{"formula": "YAcWO6", "sg": "P312", "xc": "DFT (r2SCAN)", "nearest neighbours (W–O) [Å]": 1.93, "nearest neighbours (Y–O) [Å]": 2.23, "nearest neighbours (Ac–O) [Å]": 2.55}
{"formula": "B2 TiRu", "sg": "Pm-3m", "xc": "DFT (r2SCAN)", "nearest neighbours (Ti–Ru) [Å]": 2.66}
{"formula": "MoCoNi2", "sg": "I-4m2", "xc": "DFT (r2SCAN)", "nearest neighbours (Co–Ni) [Å]": 2.54, "nearest neighbours (Mo–Co) [Å]": 2.54, "nearest neighbours (Mo–Ni) [Å]": 2.54}
{"formula": "Ba2Co9O14", "sg": "R-3", "xc": "r²SCAN+U", "nearest neighbours (Co–O) [Å]": 1.91, "nearest neighbours (Ba–O) [Å]": 2.84}